Simulation summary

compound & theory & remark & result \\
\hline
WTe2 on PdSe2 & r2SCAN+rVV10 & - & E_bind 16.3 meV/Å²; vdW gap width 3.51 Å; interface dipole -0.140 eV \\
1L-WSTe/1L-SnSe2 & r2SCAN+rVV10 & unreliable, as it has next to no gap & E_bind 16.75 meV/Å²; vdW gap width 3.676 Å \\
1L-PtS2/1L-MoS2 & r2SCAN+rVV10 & - & E_bind 16.1 meV/Å²; vdW gap width 3.40 Å; interface dipole 0.0116 eV \\
1L-MoSeS/1L-Mo0.5W0.5S2 & r2SCAN+rVV10 & - & E_bind 17.62 meV/Å²; vdW gap width 3.393 Å; interface dipole 0.024 eV \\